Calculated properties

monoclinic SeS (selenium monosulfide) (C2) | r²SCAN+rVV10 (remark: has imaginary modes) | phonon ω_min (imaginary modes negative) -32 cm^-1 | maximum phonon frequency 548 cm^-1 | highest LO phonon frequency at Γ 543 cm^-1
tetragonal BeZnSi2P4 (I-4) | HSE06, without spin-orbit coupling | calculated photodiode band gap 1.97 eV